Calculations on Ba3IrPt intermetallic [R-3m] with r²SCAN+rVV10 yield an energy above the convex hull of 23 meV/atom, a cohesive energy of 4.57 eV/atom, a N(EF) of 0.52 per eV per atom, a band-structure Sommerfeld coefficient γ_band of 6.15 mJ/(mol K²), a density ρ of 6.51 g/cm3 and an energy of formation including the spin-orbit interaction of -0.461 eV/atom.
Calculations on LaAlGe2 (lanthanum aluminum germanide) [Cmcm] with DFT-r2SCAN yield an energy above the convex hull of 71 meV/atom, a cohesive energy of 4.38 eV/atom, a N(EF) of 0.36 per eV per atom, a band-structure Sommerfeld coefficient γ_band of 3.36 mJ/(mol K²) and a density ρ of 5.74 g/cm3.
Calculations on Y2NiCu intermetallic [P21/m] with DFT-r2SCAN yield an energy above the convex hull of 0.0 meV/atom, a cohesive energy of 4.51 eV/atom, a N(EF) of 0.61 per eV per atom, a band-structure Sommerfeld coefficient γ_band of 5.80 mJ/(mol K²) and a density ρ of 6.01 g/cm3.
Calculations on M23C6-type C6Cr21Mo2 with DFT-r2SCAN yield an energy above the convex hull of 111 meV/atom, a cohesive energy of 4.40 eV/atom, a N(EF) of 0.65 per eV per atom, a band-structure Sommerfeld coefficient γ_band of 44.7 mJ/(mol K²) and a density ρ of 7.33 g/cm3.
With DFT-r2SCAN, we obtain for Fe3Rh4Cu intermetallic [R-3m] an energy above the convex hull of 0.0 meV/atom, a cohesive energy of 5.16 eV/atom, a N(EF) of 0.37 per eV per atom, a band-structure Sommerfeld coefficient γ_band of 7.04 mJ/(mol K²) and a density ρ of 10.1 g/cm3.
Calculations on TaNb2Au2 [I4/mmm] with DFT-r2SCAN yield an energy above the convex hull of 5 meV/atom, a cohesive energy of 5.71 eV/atom, a N(EF) of 0.69 per eV per atom, a band-structure Sommerfeld coefficient γ_band of 8.10 mJ/(mol K²), a density ρ of 14.31 g/cm3 and an energy of formation including the spin-orbit interaction of -0.201 eV/atom.
Calculations on TbFe4Al9Si6 [P42/nmc] with DFT-r2SCAN yield an energy above the convex hull of 0.0 meV/atom, a N(EF) of 0.05 per eV per atom, a band-structure Sommerfeld coefficient γ_band of 2.2 mJ/(mol K²) and a density ρ of 4.73 g/cm3.
With r²SCAN+rVV10, we obtain for AuBa6NP2 [P21/c] an energy above the convex hull of 79 meV/atom, a cohesive energy of 3.80 eV/atom, a N(EF) of 0.18 per eV per atom, a band-structure Sommerfeld coefficient γ_band of 4.3 mJ/(mol K²), a density ρ of 5.36 g/cm3 and an energy of formation including the spin-orbit interaction of -0.894 eV/atom.
With DFT-r2SCAN, we obtain for Pt12In3Sn intermetallic [P4/mmm] an energy above the convex hull of 2 meV/atom, a cohesive energy of 5.34 eV/atom, a N(EF) of 0.69 per eV per atom, a band-structure Sommerfeld coefficient γ_band of 26.2 mJ/(mol K²), a density ρ of 17.97 g/cm3 and an energy of formation including the spin-orbit interaction of -0.397 eV/atom.
Calculations on Y5Ni2Ag [I4/mcm] with DFT-r2SCAN yield an energy above the convex hull of 18 meV/atom, a cohesive energy of 4.36 eV/atom, a N(EF) of 1.09 per eV per atom, a band-structure Sommerfeld coefficient γ_band of 20.64 mJ/(mol K²) and a density ρ of 5.78 g/cm3.
Calculations on Sc4CoNi2Zn [R-3m] with DFT-r2SCAN yield an energy above the convex hull of 25 meV/atom, a cohesive energy of 4.35 eV/atom, a N(EF) of 0.55 per eV per atom, a band-structure Sommerfeld coefficient γ_band of 10.40 mJ/(mol K²) and a density ρ of 5.35 g/cm3.
Calculations on MgCoB (magnesium cobalt boride) [P4/nmm] with DFT-r2SCAN yield an energy above the convex hull of 56 meV/atom, a cohesive energy of 4.37 eV/atom, a N(EF) of 0.21 per eV per atom, a band-structure Sommerfeld coefficient γ_band of 1.44 mJ/(mol K²) and a density ρ of 4.51 g/cm3.
With DFT-r2SCAN, we obtain for Sc3Co2IrSn3 intermetallic [P-62m] an energy above the convex hull of 72 meV/atom, a cohesive energy of 4.82 eV/atom, a N(EF) of 0.44 per eV per atom, a band-structure Sommerfeld coefficient γ_band of 9.27 mJ/(mol K²), a density ρ of 8.01 g/cm3 and an energy of formation including the spin-orbit interaction of -0.542 eV/atom.
Calculations on CaLa4Y3Se8 (calcium lanthanum yttrium selenide) [R-3m] with r²SCAN+rVV10 yield an energy above the convex hull of 14 meV/atom, a cohesive energy of 5.55 eV/atom, a N(EF) of 0.55 per eV per atom, a band-structure Sommerfeld coefficient γ_band of 20.8 mJ/(mol K²) and a density ρ of 5.97 g/cm3.
Calculations on ScAgGaSn intermetallic [Pmmm] with DFT-r2SCAN yield an energy above the convex hull of 48 meV/atom, a cohesive energy of 3.62 eV/atom, a N(EF) of 0.33 per eV per atom, a band-structure Sommerfeld coefficient γ_band of 3.12 mJ/(mol K²), a density ρ of 7.29 g/cm3 and an energy of formation including the spin-orbit interaction of -0.373 eV/atom.
Calculations on Cs2HgF (cesium mercury fluoride) [C2/m] with r²SCAN+rVV10 yield an energy above the convex hull of 52 meV/atom, a cohesive energy of 2.32 eV/atom, a N(EF) of 0.54 per eV per atom, a band-structure Sommerfeld coefficient γ_band of 5.08 mJ/(mol K²), a density ρ of 5.27 g/cm3 and an energy of formation including the spin-orbit interaction of -1.539 eV/atom.
With r²SCAN+rVV10, we obtain for CsEuZnSe3 [Cmcm] an energy above the convex hull of 22 meV/atom, a cohesive energy of 3.65 eV/atom, a N(EF) of 0.43 per eV per atom, a band-structure Sommerfeld coefficient γ_band of 6.12 mJ/(mol K²) and a density ρ of 5.28 g/cm3.
Calculations on Sc2Co3Sn intermetallic [P63/mmc] with DFT-r2SCAN yield an energy above the convex hull of 41 meV/atom, a cohesive energy of 4.59 eV/atom, a N(EF) of 0.54 per eV per atom, a band-structure Sommerfeld coefficient γ_band of 7.62 mJ/(mol K²), a density ρ of 6.72 g/cm3 and an energy of formation including the spin-orbit interaction of -0.340 eV/atom.
With DFT-r2SCAN, we obtain for tricopper silicide (Cu3Si) [Pm-3n] an energy above the convex hull of 73 meV/atom, a cohesive energy of 4.09 eV/atom, a N(EF) of 0.35 per eV per atom, a band-structure Sommerfeld coefficient γ_band of 3.28 mJ/(mol K²) and a density ρ of 7.70 g/cm3.
Calculations on LaCuAl intermetallic [P21/c] with DFT-r2SCAN yield an energy above the convex hull of 17 meV/atom, a cohesive energy of 4.18 eV/atom, a N(EF) of 0.74 per eV per atom, a band-structure Sommerfeld coefficient γ_band of 5.22 mJ/(mol K²) and a density ρ of 5.77 g/cm3.
Calculations on Sr3RhCu3 intermetallic [C2/m] with DFT-r2SCAN yield an energy above the convex hull of 69 meV/atom, a cohesive energy of 3.30 eV/atom, a N(EF) of 0.39 per eV per atom, a band-structure Sommerfeld coefficient γ_band of 6.44 mJ/(mol K²) and a density ρ of 5.28 g/cm3.
With DFT-r2SCAN, we obtain for LaPtAl intermetallic [Pnma] an energy above the convex hull of 0.0 meV/atom, a cohesive energy of 5.53 eV/atom, a N(EF) of 0.42 per eV per atom, a band-structure Sommerfeld coefficient γ_band of 3.00 mJ/(mol K²), a density ρ of 9.18 g/cm3 and an energy of formation including the spin-orbit interaction of -1.115 eV/atom.
Calculations on V2Ru3As2 (vanadium ruthenium arsenide) [R3m] with DFT-r2SCAN yield an energy above the convex hull of 93 meV/atom, a cohesive energy of 5.17 eV/atom, a N(EF) of 0.35 per eV per atom, a band-structure Sommerfeld coefficient γ_band of 5.74 mJ/(mol K²) and a density ρ of 9.03 g/cm3.
With r²SCAN+rVV10, we obtain for BaSrGa intermetallic [I4mm] an energy above the convex hull of 37 meV/atom, a cohesive energy of 2.71 eV/atom, a N(EF) of 0.65 per eV per atom, a band-structure Sommerfeld coefficient γ_band of 4.59 mJ/(mol K²) and a density ρ of 4.12 g/cm3.
With DFT-r2SCAN, we obtain for MoSi2-type Al2Fe an energy above the convex hull of 0.0 meV/atom, a cohesive energy of 4.21 eV/atom, a N(EF) of 0.007 per eV per atom, a band-structure Sommerfeld coefficient γ_band of 0.051 mJ/(mol K²) and a density ρ of 4.81 g/cm3.
Calculations on Ta2Ru5SnB2 (tantalum ruthenium tin boride) [P4/mbm] with DFT-r2SCAN yield an energy above the convex hull of 0.0 meV/atom, a cohesive energy of 6.80 eV/atom, a N(EF) of 0.29 per eV per atom, a band-structure Sommerfeld coefficient γ_band of 6.8 mJ/(mol K²), a density ρ of 12.57 g/cm3 and an energy of formation including the spin-orbit interaction of -0.491 eV/atom.
With r²SCAN+rVV10, we obtain for La4Sb2AsS [P2/m] an energy above the convex hull of 27 meV/atom, a cohesive energy of 5.40 eV/atom, a N(EF) of 0.29 per eV per atom, a band-structure Sommerfeld coefficient γ_band of 5.52 mJ/(mol K²), a density ρ of 6.07 g/cm3 and an energy of formation including the spin-orbit interaction of -1.824 eV/atom.
With DFT-r2SCAN, we obtain for Ag2Ga2Bi intermetallic [I4/mmm] an energy above the convex hull of 139 meV/atom, a cohesive energy of 2.62 eV/atom, a N(EF) of 0.39 per eV per atom, a band-structure Sommerfeld coefficient γ_band of 4.55 mJ/(mol K²), a density ρ of 9.08 g/cm3 and an energy of formation including the spin-orbit interaction of 0.127 eV/atom.
Calculations on Mg3WRh4 intermetallic [I4/mmm] with DFT-r2SCAN yield an energy above the convex hull of 9 meV/atom, a cohesive energy of 4.83 eV/atom, a N(EF) of 0.22 per eV per atom, a band-structure Sommerfeld coefficient γ_band of 4.24 mJ/(mol K²), a density ρ of 9.43 g/cm3 and an energy of formation including the spin-orbit interaction of -0.464 eV/atom.
With DFT-r2SCAN, we obtain for ScMg2Ru intermetallic [P4mm] an energy above the convex hull of 56 meV/atom, a cohesive energy of 3.66 eV/atom, a N(EF) of 0.45 per eV per atom, a band-structure Sommerfeld coefficient γ_band of 4.28 mJ/(mol K²) and a density ρ of 4.16 g/cm3.
Calculations on Ba3Mg3Ag2 intermetallic [Pnma] with DFT-r2SCAN yield an energy above the convex hull of 53 meV/atom, a cohesive energy of 2.25 eV/atom, a N(EF) of 0.62 per eV per atom, a band-structure Sommerfeld coefficient γ_band of 11.60 mJ/(mol K²) and a density ρ of 4.26 g/cm3.
With DFT-r2SCAN, we obtain for Ba2Pd4ZnIn3 intermetallic [P-4m2] an energy above the convex hull of 50 meV/atom, a cohesive energy of 3.55 eV/atom, a N(EF) of 0.54 per eV per atom, a band-structure Sommerfeld coefficient γ_band of 12.8 mJ/(mol K²) and a density ρ of 7.69 g/cm3.